{"formula": "orthorhombic CsB3H8 (cesium octahydrotriborate)", "sg": "No. 63", "xc": "r2SCAN", "dimensionless Fröhlich coupling strength for electrons": 5.59, "mean energy of the longitudinal polar phonons [meV]": 22}
{"formula": "orthorhombic SrGa2S4 (strontium thiogallate)", "sg": "No. 70", "xc": "r2SCAN", "dimensionless Fröhlich coupling strength for electrons": 1.82, "electron polaron binding energy [meV]": 65, "α_h": 2.16, "binding energy E_pol of a hole polaron [meV]": 78, "mean energy of the longitudinal polar phonons [meV]": 35}
{"formula": "monoclinic Bi2O5Sr2", "sg": "No. 14", "xc": "r2SCAN", "dimensionless Fröhlich coupling strength for electrons": 3.10, "electron polaron binding energy [meV]": 151, "e⁻ polaron eff. mass [m_e]": 1.9, "α_h": 3.25, "binding energy E_pol of a hole polaron [meV]": 160, "h⁺ polaron eff. mass [m_e]": 2.3}
{"formula": "monoclinic Rb2CO3 (rubidium carbonate)", "sg": "No. 14", "xc": "r2SCAN", "dimensionless Fröhlich coupling strength for electrons": 4.41, "electron polaron binding energy [meV]": 156, "e⁻ polaron eff. mass [m_e]": 1.7, "mean energy of the longitudinal polar phonons [meV]": 33}
{"formula": "trigonal HfW2O8 (hafnium tungstate)", "sg": "No. 164", "xc": "r²SCAN+rVV10 and r²SCAN", "dimensionless Fröhlich coupling strength for electrons": 2.51, "electron polaron binding energy [meV]": 173, "e⁻ polaron eff. mass [m_e]": 1.7, "α_h": 4.93, "binding energy E_pol of a hole polaron [meV]": 354, "mean energy of the longitudinal polar phonons [meV]": 67}
{"formula": "monoclinic AlB2LiO5", "sg": "No. 15", "xc": "r2SCAN", "dimensionless Fröhlich coupling strength for electrons": 2.12, "electron polaron binding energy [meV]": 194, "e⁻ polaron eff. mass [m_e]": 0.89, "α_h": 7.54, "mean energy of the longitudinal polar phonons [meV]": 89}
{"formula": "Sr5(PO4)3Cl", "sg": "P63/m", "xc": "r2SCAN", "dimensionless Fröhlich coupling strength for electrons": 3.14, "electron polaron binding energy [meV]": 149, "e⁻ polaron eff. mass [m_e]": 0.94, "mean energy of the longitudinal polar phonons [meV]": 46}
{"formula": "orthorhombic AlInS3", "sg": "No. 36", "xc": "r²SCAN+rVV10 and r²SCAN", "dimensionless Fröhlich coupling strength for electrons": 0.909, "electron polaron binding energy [meV]": 36, "e⁻ polaron eff. mass [m_e]": 0.43, "mean energy of the longitudinal polar phonons [meV]": 39}
{"formula": "orthorhombic Al4MgS7", "sg": "No. 31", "xc": "r2SCAN", "dimensionless Fröhlich coupling strength for electrons": 1.41, "electron polaron binding energy [meV]": 57, "e⁻ polaron eff. mass [m_e]": 0.50, "mean energy of the longitudinal polar phonons [meV]": 40}
{"formula": "orthorhombic Na2O7TeU", "sg": "No. 40", "xc": "r2SCAN", "dimensionless Fröhlich coupling strength for electrons": 13.2, "mean energy of the longitudinal polar phonons [meV]": 58}
{"formula": "monoclinic BiPSnSr2", "sg": "No. 11", "xc": "r²SCAN+rVV10 and r²SCAN", "dimensionless Fröhlich coupling strength for electrons": 0.346, "electron polaron binding energy [meV]": 7.2, "e⁻ polaron eff. mass [m_e]": 0.16, "mean energy of the longitudinal polar phonons [meV]": 20}
{"formula": "cubic SrSiO3 (strontium metasilicate)", "sg": "No. 221", "xc": "r2SCAN", "dimensionless Fröhlich coupling strength for electrons": 1.57, "electron polaron binding energy [meV]": 151, "e⁻ polaron eff. mass [m_e]": 0.46, "α_h": 3.14, "binding energy E_pol of a hole polaron [meV]": 309, "h⁺ polaron eff. mass [m_e]": 3.1}
{"formula": "marcasite-type ruthenium ditelluride", "sg": "No. 58", "xc": "r2SCAN", "dimensionless Fröhlich coupling strength for electrons": 0.299, "electron polaron binding energy [meV]": 8.7, "e⁻ polaron eff. mass [m_e]": 0.90, "α_h": 0.206, "binding energy E_pol of a hole polaron [meV]": 6.0, "h⁺ polaron eff. mass [m_e]": 0.42}
{"formula": "monoclinic MgSb2F12 (magnesium hexafluoroantimonate)", "sg": "No. 5", "xc": "r²SCAN+rVV10 and r²SCAN", "dimensionless Fröhlich coupling strength for electrons": 3.57, "electron polaron binding energy [meV]": 192, "e⁻ polaron eff. mass [m_e]": 1.7, "mean energy of the longitudinal polar phonons [meV]": 51}
{"formula": "SrHCl", "sg": "P4/nmm", "xc": "r2SCAN", "dimensionless Fröhlich coupling strength for electrons": 2.50, "electron polaron binding energy [meV]": 123, "e⁻ polaron eff. mass [m_e]": 0.91, "α_h": 10.9, "mean energy of the longitudinal polar phonons [meV]": 48}
{"formula": "tetragonal AgBiW2O8 (silver bismuth tungstate)", "sg": "No. 82", "xc": "r2SCAN", "dimensionless Fröhlich coupling strength for electrons": 4.62, "electron polaron binding energy [meV]": 187, "mean energy of the longitudinal polar phonons [meV]": 38}